Computed values

At the HSE06 level, the α-B (10-11) surface in R-3m, rhombohedral (outermost layer B, subsurface B and 2 B, from the bulk band edges) shows a surface IP of 5.1 eV. According to PBEsol, the Ag2CdGeSeTe3 (010) surface in Cm, monoclinic (d_slab = 4.4 Å) has a surface IP of 5.2 eV.